Calculated properties

InAgAs2 (P2/m) by optB88-vdW => volume of the unit cell (Z = 1) 96.29 Å³
Zn₂Li₂AsP (P4̄m2) by DFT-PBE => unit cell volume 100.7 Å³, number of formula units Z 1
Nb₂TaO₇F (Pmmn) by DFT-r2SCAN => volume of the conventional unit cell 316.4 Å³, number of atoms in the cell 22
hexagonal FeInO₃ by MACE-MPA-0 (machine-learned potential) (remark: not the ground state) => unit-cell volume (Z = 2) 124.3 Å³
potassium rubidium tin oxide KRbSn₂O₃ (R3̄m) by MACE-MPA-0 (machine-learned potential) => cell volume (hexagonal axes) 514.8 Å³, number of formula units Z 3
Cd2SSe (R3m) by PET-MAD-S 1.6 (machine-learned potential) => conventional cell volume (hexagonal axes) 324.5 Å³, number of atoms in the cell 12
barium titanium tin oxide Ba₂TiSnO₆ (P4mm) by MACE-MPA-0 (machine-learned potential) => volume of the unit cell (Z = 1) 140.2 Å³, volume per atom 14.02 Å³
Ba2AuAg3Ge4 (P-4m2) by BEEF-vdW => cell volume 243.4 Å³, number of formula units Z 1
aluminum oxide Al₂O₃ (R3̄) by r²SCAN-L => conventional cell volume (hexagonal axes) 267.8 Å³, number of formula units Z 6
ordered Ta₀.₈Nb₀.₂Mn (P4/mmm) by DFT-r2SCAN => unit cell volume (10 atoms) 141.3 Å³
VLiH₄P₄O₁₄ (P1̄) by r²SCAN+U+rVV10 => unit cell volume 249.6 Å³, number of formula units Z 1
La₅SnBi₄ intermetallic (I4/m) by r²SCAN+rVV10 => cell volume V 722.0 Å³, number of formula units Z 2, volume per atom 36.10 Å³